First-principles data

| formula | space group | theory | longitudinal modulus, as AMSET was given it [GPa] |
|---|---|---|---|
| HgGeN₂ | Pna2₁, orthorhombic | strained cells' stresses (r²SCAN) | 249 |
| Te4S | C2 | strained cells' stresses (r²SCAN+rVV10) | 41 |